compound, symmetry, method, B0 [GPa], measured
fcc La, "Fm-3m, no. 225", AM05, 28, bulk modulus = 24.8 GPa (fcc)
TiMo2, I4/mmm, GGA-PBEsol, 210, -
K₂NiF₆, "Fm-3m, no. 225", GGA-PBEsol, 24, -
ScPtZn, Cmcm, GGA-PBE, 121, -